Rb2NaPaSe4 (space group P2/m) by r2SCAN+rVV10 => mean energy of the filled selenium 4p states measured from the valence band edge -1.40 eV
Ag₂CdSiSe₂S₂ (space group C2, no. 5) by r²SCAN => mean energy of the filled selenium 4p states measured from the valence band edge -2.79 eV, S 3p electron count per atom (filled states) 4.9, mean energy of the filled sulfur 3p states measured from the valence band edge -3.37 eV
pseudo-hollandite TlCr₅Se₈ by r²SCAN => mean energy of the filled selenium 4p states measured from the valence band edge -3.05 eV
CrPSeS₃ (space group C2/m, no. 12) by r2SCAN+rVV10 => mean energy of the filled sulfur 3p states measured from the valence band edge -2.81 eV